Simulation summary

- orthorhombic AuAg (space group Imma, no. 74): r²SCAN cell volume 696.6 Å³, number of formula units Z 20, volume per atom 17.41 Å³
- cubic Sn3SiC4 (space group P-43m, no. 215): PBEsol cell volume (8 atoms) 114.6 Å³
- trigonal Si3Ge2Sn (space group P3m1, no. 156): PET-OMat-S (machine-learned potential) cell volume 142.9 Å³, number of atoms in the cell 6
- monoclinic Mo4S2Te5Se (space group Pm, no. 6): r2SCAN+rVV10+SOC cell volume (12 atoms) 278.6 Å³, volume per atom 23.22 Å³